C$_{18}$Br$_2$F$_{10}$N$_2$S$_2$ [P2$_1$/c, #14], under 2 GPa pressure / HSE06+D3 / longest F–neighbour distance in the first coordination sphere: 1.335 angstrom / dilatation ΔV/V: -11.92 %